Computed values

SrNi6Sn6 [Immm] by r2SCAN → conventional cell volume (26 atoms) 441.0 Å³, volume per atom 16.96 Å³
IrCoCuAl3 [P4mm] by PBEsol → cell volume (6 atoms) 75.15 Å³
Ti2Al4C5 [R-3m] by r2SCAN → volume of the unit cell (hexagonal axes) 360.0 Å³, number of formula units Z 3
TaNbNi2Si2 [Pmn21] by PBE → unit cell volume (12 atoms) 163.1 Å³
zinc blende gallium nitride [F-43m] by PBEsol+D3 → unit cell volume (Z = 4) 93.62 Å³
Hf2PS2 [R-3m] by r2SCAN+D3(BJ) → volume of the unit cell (hexagonal axes, Z = 3) 304.8 Å³
WMo3Te8 [Pm] by PBE+D3(BJ) → unit-cell volume 292.2 Å³, number of formula units Z 1, volume per atom 24.35 Å³
ZrAl5C4 [P3m1] by r2SCAN → unit cell volume 126.7 Å³, number of atoms in the cell 10, volume per atom 12.67 Å³
CaCuIn2 [Cmcm] by r2SCAN → unit-cell volume 353.9 Å³, number of atoms in the cell 16
Hg3SSe2 [P3m1] by Stillinger-Weber (force field) → cell volume V 324.8 Å³, number of atoms in the cell 12
MgZrIrCo [F-43m] by PBEsol → volume of the unit cell (16 atoms) 243.5 Å³
Sc12MgCo5 [Immm] by r2SCAN → unit cell volume 711.0 Å³, number of atoms in the cell 36
SrC6 [R-3m] by r2SCAN → unit cell volume (hexagonal axes, Z = 3) 239.0 Å³
CoFeNi2 [P4mm] by MACE-MPA-0 (machine-learned potential) → unit cell volume 44.86 Å³, number of formula units Z 1, volume per atom 11.21 Å³
GeSi2O6 [C222] by rigid-ion Morse (force field) → cell volume V (Z = 2) 268.0 Å³
Mo2O5Cl2 [P-1] by r2SCAN+D4 → cell volume V 155.1 Å³, number of formula units Z 1, volume per atom 17.23 Å³